Formula	Space group	Theory	Remark	Result	experiment
strontium hafnium oxide (SrHfO3)	No. 74	DFT-r2SCAN	-	formation energy from the elements -3.65 eV/atom	SrHfO3 (Pnma): formation enthalpy = -426.26 kcal/mol (298 K)
AcRhC2	P41	DFT-r2SCAN	-	theoretical direct gap E_g^dir 0.39 eV	-
C11H8BrN3O	P-1	r2SCAN+rVV10	-	hull distance 286 meV atom⁻¹; E_coh 5.15 eV/atom; calculated density 1.87 g/cm3	-
melt-quenched amorphous Te87Ge13	-	r2SCAN+rVV10	a learned potential made the glass; this method failed its lab check; its conductivities tend to be low	κ at room temperature in the Allen-Feldman model 0.129 W/mK; D_th at room temperature 0.115 mm²/s	-
Ba-Ca-Sn compound Ba3Ca4Sn4	No. 71	DFT-r2SCAN	-	electron effective mass along the a axis 0.28 mₑ; electron effective mass along the b axis 0.31 mₑ; conduction-band effective mass along c 0.94 mₑ	-
Mg2Si2AsP3	No. 5	DFT-r2SCAN	-	nearest-neighbour bond length d(Si–P) 2.25 Å; nearest-neighbour bond length d(Si–As) 2.35 Å; nearest-neighbour bond length d(Mg–P) 2.54 Å	-
Eu4AsSe3	No. 139	r2SCAN+rVV10	-	formation energy from the elements -2.15 eV/atom	-
LaAgMoWO8	No. 82	PET-OMAD-S (machine-learned potential)	-	stiffness matrix element C44 18.38 GPa; maximum zone-centre phonon frequency ω_max of the modelled cell 892.6 cm-1; mixing enthalpy with respect to I-4 LaAgMo2O8 and I-4 LaAgW2O8 -0.364 meV atom⁻¹; Poisson's ratio from the Hill-averaged bulk and shear moduli 0.384; longitudinal wave speed c_L in a polycrystal 3.941 km s⁻¹; polycrystalline shear wave velocity 1.708 km s⁻¹	-
La-Pd-Ag compound La6PdAg	No. 139	DFT-r2SCAN	-	small-sphere absorption in water over the 400–700 nm range 19 μm²/μm³; small-sphere absorption in water over the 700–1350 nm range 4.3 μm²/μm³	-
Ho2Co3Ga9	Cmcm	DFT-r2SCAN	-	worst-axis ρ_0λ 39.8 ×10⁻¹⁶ Ω m²	-
titanium manganese cobalt germanide TiMnCoGe	No. 216	PET-OMat-S (machine-learned potential)	-	longitudinal wave speed c_L in a polycrystal 6.662 km s⁻¹; polycrystalline shear wave velocity 3.823 km s⁻¹; θ_D from elastic constants 547.9 K	-
barium tin sulfide BaSnS	No. 129	r2SCAN+rVV10, from the optical spectrum	-	intraband plasma frequency 4.34 eV	-